Calculated properties

Compound; Symmetry; Functional; Result
DyCu2Si2; I4/mmm; r²SCAN; conventional cell volume (Z = 2) 154.8 Å³
2H-lanthanum(II) bromide; P6_3/mmc; PBE+D3(BJ); volume of the unit cell (6 atoms) 197.2 Å³